{"compound": "CsAuS₂", "space_group": "P4/mbm, no. 127", "method": "PBEsol", "cell volume (Z = 2) [Å³]": 227.2}
{"compound": "Zr4Ti2WBi", "space_group": "Amm2", "method": "MACE-MPA-0 (machine-learned potential)", "cell volume (Z = 2) [Å³]": 334.1}
{"compound": "Ta₄Pt₃", "space_group": "P6/mmm, no. 191", "method": "PET-OMat-S (machine-learned potential)", "cell volume (7 atoms) [Å³]": 119.4}
{"compound": "WSeTe", "space_group": "P6₃mc, no. 186", "method": "r2SCAN+D3(BJ)", "cell volume [Å³]": 137.0, "number of formula units Z": 2, "volume per atom [Å³]": 22.83}
{"compound": "HfZr₂", "space_group": "P-62m, no. 189", "method": "r²SCAN", "cell volume [Å³]": 138.7, "number of atoms in the cell": 6}
{"compound": "manganese(III) oxide (Mn₂O₃)", "space_group": "R-3, no. 148", "method": "r²SCAN", "cell volume (hexagonal axes) [Å³]": 300.9, "number of formula units Z": 6}
{"compound": "gallium(III) sulfide (Ga₂S₃)", "space_group": "C222₁, no. 20", "method": "r²SCAN", "cell volume [Å³]": 430.6, "number of atoms in the cell": 20}
{"compound": "CuAlAsBr", "space_group": "R3m, no. 160", "method": "PBE+D3(BJ)", "cell volume (hexagonal axes, Z = 3) [Å³]": 249.8}
{"compound": "Cs₂TlCl₃", "space_group": "Immm, no. 71", "method": "r²SCAN", "cell volume [Å³]": 473.6, "number of atoms in the cell": 12}
{"compound": "GaAl₆As₇", "space_group": "R3m, no. 160", "method": "MACE-MPA-0+D3(BJ) (machine-learned potential)", "cell volume (hexagonal axes) [Å³]": 956.8, "number of formula units Z": 3}
{"compound": "BaPbOS", "space_group": "Pca2₁, no. 29", "method": "r2SCAN+rVV10", "cell volume (16 atoms) [Å³]": 421.1}
{"compound": "Ac₂SH₄", "space_group": "R-3m, no. 166", "method": "PBEsol", "cell volume (hexagonal axes, Z = 3) [Å³]": 335.0, "volume per atom [Å³]": 15.95}
{"compound": "Ni5AgCu4Sn2", "space_group": "Cm", "method": "r²SCAN", "cell volume [Å³]": 309.8, "number of atoms in the cell": 24, "volume per atom [Å³]": 12.91}
{"compound": "La2MoO6", "space_group": "I41/acd", "method": "HSE06", "cell volume [Å³]": 1079, "number of atoms in the cell": 72, "volume per atom [Å³]": 14.99}
{"compound": "WNi₂Pd₂", "space_group": "Cm, no. 8", "method": "r²SCAN", "cell volume [Å³]": 131.8, "number of formula units Z": 2, "volume per atom [Å³]": 13.18}
{"compound": "Cd₄Hg₂S₃Se₃", "space_group": "Cm, no. 8", "method": "Stillinger-Weber (force field)", "cell volume (Z = 2) [Å³]": 631.7}
{"compound": "Li₂CdIn", "space_group": "F-43m, no. 216", "method": "PBEsol", "cell volume [Å³]": 293.9, "number of atoms in the cell": 16}
{"compound": "Sr₂CoGe", "space_group": "R3m, no. 160", "method": "HSE06", "cell volume (hexagonal axes) [Å³]": 374.5, "number of formula units Z": 3, "volume per atom [Å³]": 31.21}
{"compound": "Y3Ru", "space_group": "Pnma", "method": "r²SCAN", "cell volume [Å³]": 429.8, "number of atoms in the cell": 16}
{"compound": "In₃Al₂N₂P₃", "space_group": "R3m, no. 160", "method": "optB86b-vdW", "cell volume (hexagonal axes) [Å³]": 583.7, "number of atoms in the cell": 30}
{"compound": "Ba₃Mg₅ZnSb₆", "space_group": "P31m, no. 157", "method": "PBEsol", "cell volume [Å³]": 465.7, "number of formula units Z": 1}
{"compound": "SrCaAs", "space_group": "I4/mmm, no. 139", "method": "r2SCAN+rVV10", "cell volume [Å³]": 354.7, "number of formula units Z": 4, "volume per atom [Å³]": 29.56}
{"compound": "Ni₂GaSi₃", "space_group": "P-4m2, no. 115", "method": "r²SCAN", "cell volume (6 atoms) [Å³]": 79.80}
{"compound": "LaNiAsO₆", "space_group": "P-6c2, no. 188", "method": "r²SCAN", "cell volume [Å³]": 215.3, "number of formula units Z": 2}